Simulation summary

[r²SCAN+rVV10] SeS (Fddd): theoretical density = 2.60 g cm⁻³; vs experiment: SeS (phase not stated): density = 3.29 g/cm³
[PBEsol] CoNi3 intermetallic (#129) (remark: without LO-TO splitting): highest optical phonon frequency at Γ = 300 cm^-1
[r2SCAN] Ba2Pd3InGa4 intermetallic (#115): G-modulus = 13.4 GPa, elastic modulus = 37.8 GPa, ν = 0.41, theoretical density = 7.36 g cm⁻³, bulk modulus = 68.7 GPa, elastic anisotropy index Aᵁ = 6.3
[r²SCAN with HSE06 band edges] orthorhombic W3Y2O12, interstitial Y (Y_i), in the growth that favours it most (remark: further charges may be stable): E_form (E_F at midgap) = 2.39 eV
[r2SCAN] La3Pt4Ge4 (lanthanum platinum germanide) (#71): theoretical density = 10.5 g cm⁻³
[r2SCAN] Sc6Co2Ru intermetallic (#71): formation energy = -0.25 eV atom⁻¹
[HSE06] NaCu3HfSe4 (sodium copper hafnium selenide) (#215): net magnetization = 0.00 μB per atom
[r²SCAN with HSE06 band edges] K2TeO3 (P-3), O vacancy: double donor level (2+/+) above E_v = 1.71 eV, double donor level (2+/+) below E_c = 3.04 eV, donor level (+/0) above E_v = 1.98 eV, donor level (+/0) below E_c = 2.77 eV, acceptor level (0/-) above E_v = 4.42 eV, acceptor level (0/-) below E_c = 0.33 eV
[r²SCAN with HSE06 band edges] CuBaSi2P3 (#11), O substitutional on P (OP), site 4f at 0.38 0.55 0.25: full width at half maximum of the emission band at 300 K for electron capture at charge 0 = 0.26 eV
[PBEsol] Zr2NbRh intermetallic (#123): lowest q = 0 optical phonon frequency ν_opt (minus sign if imaginary) = 117.8 cm^-1
[r²SCAN with HSE06 band edges] ZnSeO3 (#62), vacant Zn site (VZn): number of singly occupied orbitals in the +2 charge state = 2, number of singly occupied orbitals in the -1 charge state = 1, number of singly occupied orbitals in the -2 charge state = 0.00
[r²SCAN+rVV10] C2H10As2N2O4 (#15): incompressibility = 20 GPa
[r2SCAN] HfSe3 (hafnium selenide) (#11): Fröhlich-model mass m* of valence-band holes = 0.82 m₀, Fröhlich effective mass for electrons = 0.85 m₀
[r²SCAN+rVV10] Y6BiAs3P2 (C2/m): ⟨ε_2^inter⟩ (800–2500 nm) = 7.5
[r²SCAN+rVV10] CsLiHg2Cl6 (R-3): hole effective mass in the ab plane = 3.4 m₀
[r2SCAN] La3TiAs5 (lanthanum titanium arsenide) (#193): ⟨ε_2^inter⟩ (800–2500 nm) = 15